Au$_5$Zn (space group C2/m) by r2SCAN → number of electrons in occupied 5d states per Au atom 9.8, occupied Au 5d band center relative to the Fermi level -4.54 eV, number of electrons in occupied 3d states per Zn atom 10, occupied Zn 3d band center relative to the Fermi level -7.76 eV
GeSi3C (space group R-3m), (11-20) surface, 3.6 Å film by HSE06 (remark: doubtful: it includes the strain energy of another functional's geometry) → surface energy σ 0.93 J/m^2
PtIn(20-1) slab (space group C2/m) by r2SCAN → surface energy σ 1.24 J/m^2
CaPd$_4$Zn$_2$ (space group Fmmm) by r2SCAN → mean atomic volume 16.6 Å3/atom
Hf$_4$Zn$_2$Al$_5$ (space group P2/m) by r2SCAN → DOS at E$_F$ with SOC 0.42 per eV per atom, atomization energy per atom with SOC 4.46 eV per atom
V$_2$Pd$_4$Cu$_3$ (space group C2/m) by r2SCAN → calculated E$_g$ 0.00 eV
CoPdAg2In (space group P3m1), +2.4% biaxial strain in the (0001) plane by MACE-MPA-0 (machine-learned potential) → lowest q = 0 optical phonon frequency ν$_{opt}$ (minus sign if imaginary) 68.33 cm⁻¹
pyrite-type SnN$_2$ by r2SCAN → stiffness matrix element C$_{11}$ 410 GPa, stiffness matrix element C$_{12}$ 112 GPa, stiffness matrix element C$_{44}$ 163 GPa
YFe$_2$SiP (space group I4mm) by r2SCAN (remark: With all its spins parallel, the crystal lies 16 meV per spin above this order in r2SCAN, which is far less than in the model. So its spins don't follow the model, and none of these values can be relied on) → Weiss temperature -312 K
Sc$_3$Au$_4$In (space group P4/mmm) by r2SCAN → 400–700 nm absorption cross section per volume of a sphere in water in the small-particle limit 21 μm²/μm³, 700–1350 nm absorption cross section per volume of a sphere in water in the small-particle limit 7.2 μm²/μm³
C12H24Br2FeN24O6 (space group P-1) by r2SCAN+rVV10 → electron effective mass for density of states calculations 9.0 mₑ, effective conduction band density of states (300 K) 6.7e+20 cm⁻³, energy separation between the two lowest conduction bands 0.00 eV, effective mass of a hole (m*$_h$) 17 mₑ, DOS effective mass m*$_{DOS}$ (holes) 8.7 mₑ, effective density of states in the valence band at 300 K 6.5e+20 cm⁻³
ScNb$_5$C$_6$ (space group C2/m) by r2SCAN → stiffness matrix element C$_{44}$ 230 GPa, stiffness matrix element C$_{55}$ 229 GPa, stiffness matrix element C$_{66}$ 207 GPa, stiffness matrix element C$_{15}$ -33.0 GPa, stiffness matrix element C$_{25}$ 34.3 GPa, stiffness matrix element C$_{35}$ 0.2 GPa
Sr2Au4GeSi3 (space group P-4m2) by r2SCAN → free-carrier plasma energy without interband screening 5.19 eV, smallest principal value of unscreened ħω_p 4.29 eV, lowest-energy plasmon 13.16 eV, plasmonic FOM (−Re ε/Im ε) at 633 nm 0.51, α$_s$ (opaque sample) 37 %, daylight transmission at 10 nm thickness 36 %
orthorhombic calcium hafnium oxide (space group Pnma) by r2SCAN → electron polaron coupling constant α 2.81, polaron binding energy E$_{pol}$ (electron) 210 meV, Fröhlich α (holes) 3.51, h⁺ polaron binding energy 266 meV, mean LO phonon frequency ω$_{LO}$ 72 meV
MgSnH$_6$ (space group R-3) by PBEsol → bulk modulus K 23 GPa
YCuSnSe$_2$S (space group Cmcm), conduction-band electrons by r2SCAN with spin–orbit coupling → thermopower at 300 K for a doping level of 1e+18 cm⁻³ -589 μV K⁻¹, thermopower at 300 K for a doping level of 1e+19 cm⁻³ -393 μV K⁻¹, thermopower at 300 K for a doping level of 1e+20 cm⁻³ -209 μV K⁻¹, thermopower at 300 K for a doping level of 1e+21 cm⁻³ -69 μV K⁻¹
HfTiZn (space group P4/mmm) by r2SCAN → plasma frequency ω$_p$ 3.70 eV, root mean square (RMS) electron velocity on the Fermi surface 3.33 ×10⁵ m/s, figure of merit ρ$_{0λ}$ 13.1 ×10⁻¹⁶ Ω m², smallest intraband plasma frequency 2.65 eV, largest principal plasma frequency 4.13 eV, ρλ along the most favorable axis 10.7 ×10⁻¹⁶ Ω m²
CuSeCl (space group Cmce) by r2SCAN+rVV10 → d$_{NN}$(Cu–Cl) 2.29 angstrom, Se–Se nearest-neighbor distance 2.33 angstrom
Ce$_3$Si$_2$S$_8$Br (space group C2/c) by HSE06 → calculated E$_g$ 3.69 eV; vs experiment: band gap = 2.82 eV (monoclinic)
SrEuPBr (space group R3m) by r2SCAN+rVV10 → d$_{NN}$(Eu–P) 2.92 angstrom, d$_{NN}$(Sr–P) 2.99 angstrom, d$_{NN}$(Eu–Br) 3.26 angstrom
ordered Mg$_{0.25}$Zn$_{0.75}$S(110) slab (space group P-43m) by r2SCAN → surface energy σ 0.58 J/m^2
Ti$_6$Ga$_2$As (space group P-62m) by PBEsol → mean atomic volume 15.9 Å3/atom
Zn$_3$PI$_3$ (space group Pm) by r2SCAN+rVV10 → mean atomic volume 29.2 Å3/atom
NiIrPt2 (space group R3m) by r2SCAN (remark: metallic, and in good metals electrons carry most of the heat) → bulk-to-shear modulus ratio 2.48, P-wave velocity V$_P$ 4.64 km/s, speed of sound (transverse waves) 2.38 km/s, mean sound velocity v$_m$ 2.66 km/s, Debye temperature θ$_D$ 329 K, minimum lattice thermal conductivity 0.90 W m⁻¹ K⁻¹